Simulation summary

crystal & symmetry & system & method & electronic band gap at the PBE level [eV] \\
\hline
trigonal LiNiPO4·3H2O & P3 & compare: mixture & PBE & 1.77 \\